| crystal | symmetry | theory | remark | result |
|---|---|---|---|---|
| In3Au2CuSc3 | P-62m | r2SCAN | - | unit cell volume (Z = 1) 176.3 Å³ |
| Sc2Si | Pnma | r2SCAN | - | unit cell volume (Z = 4) 245.4 Å³ |
| Al3Th | P63/mmc | r²SCAN+rVV10 | - | unit cell volume 168.4 Å³; number of atoms in the cell 8; volume per atom 21.05 Å³ |
| Sn4SiGe3 | R3m | PBEsol | - | unit cell volume (hexagonal axes) 677.9 Å³; number of formula units Z 3 |
| cesium hexachlorocerate(IV) | Fm-3m | PBEsol0 | - | unit cell volume 1175 Å³; number of formula units Z 4; volume per atom 32.64 Å³ |
| GdF3 | P63/mmc | PBEsol | - | unit cell volume (8 atoms) 95.42 Å³ |
| Ga8PtY2 | P4/mmm | r2SCAN | - | unit cell volume 205.6 Å³; number of atoms in the cell 11; volume per atom 18.69 Å³ |
| wurtz-stannite CdAg2GeS4 | - | r2SCAN | - | unit cell volume 367.8 Å³; number of formula units Z 2 |
| Sn2HfSrO6 | F-43m | r2SCAN | - | unit cell volume 546.6 Å³; number of atoms in the cell 40 |
| ZnPd2Ni4Nb | P-4m2 | MACE-MPA-0 (machine-learned potential) | - | unit cell volume 105.1 Å³; number of formula units Z 1; volume per atom 13.14 Å³ |
| L11 NiCu | R-3m | r2SCAN | - | unit cell volume (hexagonal axes, 6 atoms) 65.28 Å³ |
| MgTi2Cr | P4/mmm | optB88-vdW | - | unit cell volume 66.81 Å³; number of atoms in the cell 4 |
| HgSb2 | I4122 | r²SCAN+rVV10 | - | unit cell volume (Z = 4) 382.4 Å³ |
| Fe2RhAl3 | C2/m | r2SCAN | - | unit cell volume (Z = 2) 155.0 Å³ |
| Pb2TiSiO6 | P4/mmm | MACE-MPA-0 (machine-learned potential) | - | unit cell volume 116.7 Å³; number of formula units Z 1 |
| La2PbZrO6 | R-3 | SevenNet-l3i5 (machine-learned potential) | - | unit cell volume (hexagonal axes) 509.1 Å³; number of formula units Z 3 |
| AlGa3Ca2 | P-6m2 | r2SCAN | - | unit cell volume 138.6 Å³; number of atoms in the cell 6 |
| ZnPt5Mn2 | P4/mmm | r2SCAN | - | unit cell volume 117.4 Å³; number of atoms in the cell 8 |
| Pd4RuFe3Sc8 | I4/mmm | PBEsol | - | unit cell volume 512.7 Å³; number of atoms in the cell 32 |
| Be4Pb2O7 | P63mc | PBEsol | - | unit cell volume (26 atoms) 252.7 Å³; volume per atom 9.720 Å³ |
| BiRuSc2O6 | R3 | PBEsol | - | unit cell volume (hexagonal axes, Z = 3) 370.8 Å³ |
| BiAu5 | R32 | PW91 | - | unit cell volume (hexagonal axes) 353.7 Å³; number of formula units Z 3 |
| Ba4NaB3N6 | Im-3m | r2SCAN | - | unit cell volume (28 atoms) 494.8 Å³ |
| NpO2(NO3)2·3H2O | P-1 | r²SCAN+rVV10 | - | unit cell volume 412.4 Å³; number of atoms in the cell 40 |
| Ni5Ba6S15 | R32 | PBEsol | - | unit cell volume (hexagonal axes, 78 atoms) 1682 Å³ |
| body-centered cubic tantalum | - | PBEsol | - | unit cell volume (2 atoms) 35.38 Å³ |
| Cr2Co8In5Ga | I4/mmm | SevenNet-0 (machine-learned potential) | doubtful: it relaxed to a cell whose proportions differ from the given one's by over 8% | unit cell volume (32 atoms) 441.1 Å³ |
| V4Sr4O11 | Pm | r2SCAN | - | unit cell volume 233.9 Å³; number of formula units Z 1; volume per atom 12.31 Å³ |
| VMo2TiSi4 | Pmm2 | PBEsol | - | unit cell volume 111.5 Å³; number of formula units Z 1 |
| Al2RhFe | P4/mmm | revTPSS | - | unit cell volume (4 atoms) 49.48 Å³ |
| Pd6NbSc | P4/mmm | SevenNet-0 (machine-learned potential) | - | unit cell volume (8 atoms) 126.9 Å³ |
| GaInAlPSb2 | C2221 | PBEsol | - | unit cell volume 658.2 Å³; number of formula units Z 4; volume per atom 27.42 Å³ |